DFT results

Calculations on Ba8P5I (I-4) with r2SCAN+rVV10 yield an energy above hull of 0.0 meV/atom, a cohesive energy of 4.05 eV/atom, a density of 4.79 g/cm³ and a formation energy with spin-orbit coupling of -1.406 eV/atom. When Ba1.6PI0.2 (alloy, anti-Th3P4 type, I-43d) is measured, the density is 4.7 g/cm³.
Calculations on InTaP2O12S (Cc, #9) with r2SCAN yield an energy above hull of 40 meV/atom, a cohesive energy of 5.43 eV/atom, a density of 3.88 g/cm³ and a formation energy with spin-orbit coupling of -2.244 eV/atom.
With r2SCAN, we obtain for RaLi2SiS4 (I-42m, #121) an energy above hull of 8 meV/atom, a cohesive energy of 4.19 eV/atom, a density of 3.58 g/cm³ and a formation energy with spin-orbit coupling of -1.554 eV/atom.
With r2SCAN+U+rVV10, we obtain for CrTl3Rb3Cl8 (C2/m, #12) an energy above hull of 65 meV/atom, a density of 3.91 g/cm³ and a formation energy with spin-orbit coupling of -1.549 eV/atom.